Formula; Space group; Functional; Calculated bandgap energy [eV]
CsRb3F4; Pm-3m; DFT-PBE; 5.0